defect chalcopyrite cadmium selenogallate (I-4, no. 82), at T = 300 K by r2SCAN+rVV10 → phonon frequency below which 50% of the heat is carried for a grain size of 100 nm 41 cm-1, phonon frequency below which 90% of the heat is carried for a grain size of 100 nm 80 cm-1
rhombohedral Zn4Pb2S5Se (R3m, no. 160) by PBEsol → me* 0.69 m₀
Cd2HgZnTe4 (P-4m2) by Stillinger-Weber (force field) → lowest zone-center optical phonon frequency (negative if imaginary) 42.34 cm-1
Ni2HfGeO6 (R3), at 600 K by r2SCAN+U → 50% thermal conductivity accumulation frequency 67 cm-1, 90% thermal conductivity accumulation frequency 162 cm-1
rhombohedral AlCu2Pt2 (R-3m, no. 166) by PBEsol (remark: without LO-TO splitting) → highest Γ-point phonon frequency 326 cm-1
tetragonal CrMo4W3 (P4/mmm, no. 123) by r2SCAN → rigidity modulus 132 GPa, elastic modulus 340 GPa, Poisson's ratio ν 0.28, mass per unit volume 13.4 g/cm³, hydrostatic bulk modulus 263 GPa, elastic anisotropy index Aᵁ 0.19
rhombohedral AcNa3S3 (R-3, no. 148) by r2SCAN + spin-orbit coupling → r2SCAN gap with SOC 3.56 eV
trigonal FeRbO6I (P312, no. 149), neutral interstitial Ar atom (Ar_i), 27-site supercell by r2SCAN → maximum change in position of a host atom 0.222 Å
Cu2SnS3 (Cc), electrons by r2SCAN + spin-orbit coupling (remark: The undoped crystal's own electrons and holes change the coefficient by 10 μV/K or more up to 10¹⁸ per cm³ at 300 K, up to 10¹⁹ at 600 K and up to 10²⁰ at 900 K, and the second set's often at heavier doping and lower temperature too. Those values hang on the gap, and on giving electrons and holes the same relaxation time. r2SCAN usually makes a gap too narrow. HSE06 gives these bands a gap of 0.57 eV) → highest power factor normalised by the relaxation time at 600 K with a Seebeck coefficient of magnitude no less than 100 microvolts per K 14 ×10¹⁰ W/(m K² s)
YCuTe2 (P3m1), F on Te's site, site 1b at 1/3 2/3 0.75, in the growth that favours it most by r2SCAN+rVV10 with HSE06 band edges → E_form (EF at midgap) 1.95 eV
monoclinic La8Si3Sb3 (C2, no. 5) by r2SCAN+rVV10 → average Bader volume of La 25.0 Å³, average Bader volume of Si 35.2 Å³, average Bader volume of Sb 40.5 Å³
orthorhombic VTi2Sr3N6 (Pmmn, no. 59), double counting: fixed, bands: pbesol, kelvin: 600 by PBEsol+DMFT at 600 K with a fixed double counting → spectral weight on magnetic ions normalised to the total at the poorer edge of the DMFT energy gap, assigned 0 if there is no gap or a broad band sets it 0.00 %